Q: What does r²SCAN+rVV10 give for Sc5Hf5Ge6 (Amm2)?
A: The net magnetization is 0.00 μ_B/atom.

Q: What does HSE give for HfVW2O10 (Cm)?
A: The net magnetization is 0.07 μ_B/atom.

Task: estimate the r²SCAN result for AlZn2Nb (P4/mmm).
Answer: net magnetization 0.00 μ_B/atom

Task: estimate the r²SCAN result for Ga2Mn3MoC2 (P3m1) (remark: the magnetic order is undecided).
Answer: net magnetization 0.00 μ_B/atom

Q: What does r²SCAN+rVV10 give for Ti3HfSr4O12 (Cmmm)?
A: The net magnetization is 0.00 μ_B/atom.

Q: What does r²SCAN give for NiZrTe (P-3m1)?
A: The net magnetization is 0.00 μ_B/atom.

Task: estimate the r²SCAN+rVV10 result for C8H4Cl2CuN2S4 (C2/m).
Answer: net magnetization 0.05 μ_B/atom

Q: What does r²SCAN give for Ir2TiHfLi2GeSi (R3m)?
A: The net magnetization is 0.00 μ_B/atom.

Q: What does r²SCAN give for LiSr2GaAs2F2 (P-4m2)?
A: The net magnetization is 0.00 μ_B/atom.

Q: What does GGA-PBEsol give for Ga2Gd (P6/mmm) (+3% [1-100] uniaxial strain, lateral dimensions fixed)?
A: The net magnetization is 2.38 μ_B/atom.

Q: What does r²SCAN give for AgK2Cl2F2 (Cmce)?
A: The net magnetization is 0.00 μ_B/atom.

Task: estimate the r²SCAN result for Zn2Au3Sc (P-3m1).
Answer: net magnetization 0.00 μ_B/atom

Q: What does r²SCAN+U give for Mo2TaO8 (Cm)?
A: The net magnetization is 0.00 μ_B/atom.

Q: What does r²SCAN+U+rVV10 give for VInKCl6 (P-31c)?
A: The net magnetization is 0.00 μ_B/atom.

Task: estimate the r²SCAN+U result for CrMgF6 (R-3).
Answer: net magnetization 0.25 μ_B/atom

Q: What does r²SCAN give for Y3PN5 (I4/mcm)?
A: The net magnetization is 0.08 μ_B/atom.